Task: estimate the PBEsol+SOC result for InBi (space group P4/nmm).
Answer: plasma frequency 1.8 eV, ⟨v_F²⟩^(1/2) 0.50 ×10⁶ m/s, N(EF) for both spins 0.15 per eV per atom, electron-phonon coupling parameter λep 0.24, λtr 0.24 and energy below which phonons contribute 50% of the transport coupling constant λtr 5.3 meV

Q: What does PBEsol+SOC give for tetragonal Ca2Pt3ZnSi4 (space group P-4m2)?
A: The plasma frequency is 4.9 eV, the ⟨v_F²⟩^(1/2) is 0.63 ×10⁶ m/s, the N(EF) for both spins is 0.39 per eV per atom, the electron-phonon coupling parameter λep is 0.53, the λtr is 0.55 and the energy below which phonons contribute 50% of the transport coupling constant λtr is 10 meV.

Q: What does r2SCAN give for trigonal RhPtSb2 (space group P-3m1)?
A: The plasma frequency is 6.3 eV, the ⟨v_F²⟩^(1/2) is 0.83 ×10⁶ m/s, the ω_log is 9.4 meV, the Allen–Dynes root-mean-square phonon frequency ω2 is 12 meV, the product λ⟨ω²⟩ of electron-phonon coupling strength and mean-square phonon energy is 100 meV² and the phonon energy at which the cumulative electron-phonon coupling λ(ω) reaches half its total is 8.0 meV.

Q: What does r2SCAN give for monoclinic Sr2Rh2Zn3 (space group C2/m)?
A: The plasma frequency is 3.8 eV, the ⟨v_F²⟩^(1/2) is 0.53 ×10⁶ m/s, the ω_log is 12 meV, the Allen–Dynes root-mean-square phonon frequency ω2 is 14 meV, the product λ⟨ω²⟩ of electron-phonon coupling strength and mean-square phonon energy is 61 meV² and the phonon energy at which the cumulative electron-phonon coupling λ(ω) reaches half its total is 12 meV.

Q: What does r2SCAN give for tetragonal TaNb2Mo3 (space group P4/mmm)?
A: The a-axis plasma energy is 8.1 eV and the c-axis plasma frequency is 7.4 eV.

Task: estimate the r2SCAN result for orthorhombic Ca2NiPt2 (space group Immm).
Answer: plasma frequency 3.5 eV, ⟨v_F²⟩^(1/2) 0.47 ×10⁶ m/s, ω_log 13 meV, Allen–Dynes root-mean-square phonon frequency ω2 16 meV, product λ⟨ω²⟩ of electron-phonon coupling strength and mean-square phonon energy 44 meV² and phonon energy at which the cumulative electron-phonon coupling λ(ω) reaches half its total 12 meV

Q: What does r2SCAN give for tetragonal BaNiSn3 (space group I4mm)?
A: The plasma frequency is 4.2 eV, the ⟨v_F²⟩^(1/2) is 0.66 ×10⁶ m/s, the N(EF) for both spins is 0.40 per eV per atom, the electron-phonon coupling parameter λep is 0.33, the λtr is 0.33 and the energy below which phonons contribute 50% of the transport coupling constant λtr is 12 meV.

Q: What does PBEsol give for monoclinic Mg3Co2Ga7 (space group C2/c)?
A: The plasma frequency is 3.2 eV, the ⟨v_F²⟩^(1/2) is 0.41 ×10⁶ m/s, the N(EF) for both spins is 0.38 per eV per atom, the electron-phonon coupling parameter λep is 0.35, the λtr is 0.35 and the energy below which phonons contribute 50% of the transport coupling constant λtr is 16 meV.